First-principles data

1. LaRhGa (P4/nmm, tetragonal): DFT-r2SCAN La 5d projected DOS at the Fermi level (states/eV per La atom) 1.32, La 4f projected DOS at the Fermi level (states/eV per La atom) 0.077, Rh 4d projected DOS at the Fermi level (states/eV per Rh atom) 0.32, Ga 4s projected DOS at the Fermi level (states/eV per Ga atom) 0.013, Ga 4p projected DOS at the Fermi level (states/eV per Ga atom) 0.54
2. SrLa3Mg4 (Pmmm, orthorhombic): DFT-r2SCAN Sr 4d projected DOS at the Fermi level (states/eV per Sr atom) 0.87, La 5d projected DOS at the Fermi level (states/eV per La atom) 1.52, La 4f projected DOS at the Fermi level (states/eV per La atom) 0.12
3. Na3Cr2ZrTe6 (C2/m, monoclinic): r²SCAN+rVV10 Cr 3d projected DOS at the Fermi level (states/eV per Cr atom) 1.09, Zr 4d projected DOS at the Fermi level (states/eV per Zr atom) 1.03, Te 5s projected DOS at the Fermi level (states/eV per Te atom) 0.029, Te 5p projected DOS at the Fermi level (states/eV per Te atom) 0.28
4. Mn2Ni5Ge (Pbam, orthorhombic): DFT-r2SCAN Mn 3d projected DOS at the Fermi level (states/eV per Mn atom) 0.14, Ni 3d projected DOS at the Fermi level (states/eV per Ni atom) 0.39, Ge 4s projected DOS at the Fermi level (states/eV per Ge atom) 0.052, Ge 4p projected DOS at the Fermi level (states/eV per Ge atom) 0.24